1. LiIrGe2O6 [R3]: MACE-MPA-0 (machine-learned potential) volume of the conventional unit cell (hexagonal axes) 301.3 Å³, number of atoms in the cell 30
2. HfN [P63/mmc]: DFT (PBEsol) volume of the conventional unit cell (Z = 6) 137.0 Å³